Computed values

We ran r2SCAN on Ca3Ag2Au2 (Cmmm) and found that its L* (CIELAB colour) is 81, its CIELAB a* is -2, its b* value is 1 and its colour coordinate C* (CIELAB) is 2.

When TaFeIrGa (F-43m) is calculated with r2SCAN, the C11 is 285 GPa, the C12 is 195 GPa and the C44 is 119 GPa.

When BaPbCu2F8 (I422) is calculated with r2SCAN+U, the Cu 3d orbital occupancy per atom is 9.1, the DOS-weighted average of E − E_VBM over occupied Cu 3d states is -2.83 eV, the F 2p orbital occupancy per atom is 5.7 and the DOS-weighted average of E − E_VBM over occupied F 2p states is -2.59 eV.

When Hg3Be5S7Se (P3m1) (+0.8% biaxial strain in the (10-10) plane) is calculated with PBEsol, the strain energy is 1.060 meV atom⁻¹ and the average in-plane stress (tensile positive) is 1.215 GPa.

When ordered MgS0.5Se0.5 (C2/c) is calculated with PET-MAD-S 1.6 (machine-learned potential), the E_form is -1.58 eV per atom.

When Mg3TiPd4 (P4/mmm) is calculated with r2SCAN, the product of resistivity and electron mean free path along the least favourable axis is 11.1 ×10⁻¹⁶ Ω m².

When RbF4 (P1) is calculated with r2SCAN, the C45 is 3.5 GPa, the C46 is -0.4 GPa and the C56 is 2.0 GPa.

We ran r2SCAN on RuRhPdPt (P4mm) and found that its average imaginary part of the interband relative permittivity (800–2500 nm) is 113.

When π-TmBO3 is calculated with r2SCAN (remark: 4f levels left out), the ΔE_hull is 0.0 meV atom⁻¹ and the mass density is 7.25 g cm⁻³.

When CoZn2Sn (P42/mnm) is calculated with r2SCAN+rVV10, the net magnetization is 0.00 Bohr magnetons per atom.

When CoCuPd8 (Cmmm) (at 3 GPa) is calculated with EAM (force field) (remark: without LO-TO splitting), the top zone-centre optical mode is 241 cm⁻¹.

We ran r2SCAN+rVV10 on the cubic Cs2SnCl6 (111)/cubic Ge (111) interface and found that its work of interfacial separation is 0.345 J m-2, its shortest interatomic distance across the interface is 2.27 Å and its interfacial dipole energy is -0.739 eV.

We ran SevenNet-0 (machine-learned potential) on Sc3CoPd2 (P4/mmm) and found that its lowest zone-centre optic mode frequency (negative when imaginary) is 50.11 cm⁻¹.

When Ba2Ca(BO3)2 (C2/m) is calculated with r2SCAN+U, scaled to measurement, the Mn²⁺ luminescence energy from r2SCAN+U is 2.01 eV.

We ran r2SCAN on LuMn2Ge2 (I4/mmm) and found that its product of resistivity and electron mean free path along the least favourable axis is 26.3 ×10⁻¹⁶ Ω m².

We ran r2SCAN on Li2HfF6 (P-31m) and found that its electron Fröhlich coupling constant is 11.4, its Fröhlich polaron coupling constant for holes is 10.9 and its ⟨ħω_LO⟩ is 64 meV.